Calculated properties

| compound | symmetry | method | enthalpy of formation [eV per atom] |
|---|---|---|---|
| Gd3Ag3GeSi2 | P-62m | r2SCAN | -0.61 |
| potassium lutetium double phosphate | P21/m | r2SCAN | -2.81 |
| thallium indium aluminum fluoride (TlIn2AlF6) | P-1 | r2SCAN | -2.66 |
| Hf2Be2Tl intermetallic | Cmmm | r2SCAN | -0.21 |